At the r²SCAN + spin-orbit coupling level, mobile holes (h⁺) in monoclinic PtGeSe4 (C2/m) (remark: The undoped crystal's own electrons and holes change the coefficient by 10 μV/K or more up to 10¹⁸ per cm³ at 600 K and up to 10¹⁹ at 900 K, and the second set's often at heavier doping and lower temperature too. Those values hang on the gap, and on giving electrons and holes the same relaxation time. r2SCAN usually makes a gap too narrow. HSE06 gives these bands a gap of 0.94 eV) shows a Seebeck coefficient S at T = 600 K and doping concentration 1e+18 cm⁻³ of 515 μV/K, a Seebeck coefficient S at T = 600 K and doping concentration 1e+19 cm⁻³ of 353 μV/K, a Seebeck coefficient S at T = 600 K and doping concentration 1e+20 cm⁻³ of 170 μV/K and a Seebeck coefficient S at T = 600 K and doping concentration 1e+21 cm⁻³ of 58 μV/K.
At the r²SCAN level, monoclinic ZnSrB2O5 (C2) shows a peak center of the strongest Raman line of 407 cm-1, a percentage contribution of the strongest mode to the total integrated Raman intensity of 23, a Raman scattering efficiency of the most intense mode of 18 ×10⁻⁹ per cm per sr, a sum of the scattering efficiencies of all Raman lines of 80 ×10⁻⁹ per cm per sr and an orientationally averaged clamped-ion permittivity of 2.88.
At the r²SCAN level, orthorhombic RuCo2Mn3As3 (Amm2) shows a shear modulus G of 57 GPa and a modulus of elasticity in tension of 149 GPa.
According to PET-OMat-S (machine-learned potential), tetragonal ordered Mg0.25Hg0.5Zn0.25Se (P-42m) has a lowest ω_opt(Γ) (< 0 if imaginary) of 19.79 cm-1.